Within SCAN+rVV10, CrAl5 (P-62m) is found to have a cell volume (Z = 1) of 89.47 Å³.
Within HSE06, La7MgMn4Fe3O24 (R3) is found to have a conventional cell volume (hexagonal axes, Z = 3) of 1368 Å³ and a volume per atom of 11.69 Å³.
Within r2SCAN, TlCoCrO6 (P312) is found to have a unit cell volume (Z = 1) of 97.46 Å³.
CaAlGeH (P3m1) was studied in PBE, where its conventional cell volume equals 71.76 Å³ and its number of formula units Z equals 1.
Ga2PAs (F-43m) was studied in LDA, where its unit cell volume equals 1354 Å³ and its number of formula units Z equals 16.
Within r²SCAN+rVV10, Ga2MoO6 (P2_1/c) is found to have a cell volume V (36 atoms) of 398.5 Å³ and a volume per atom of 11.07 Å³.
LaPd2As2 (I4/mmm) was studied in LDA, where its conventional cell volume (Z = 2) equals 185.6 Å³.
Lu5Ir2 (C2/c) was studied in r2SCAN, where its conventional cell volume (Z = 4) equals 675.6 Å³.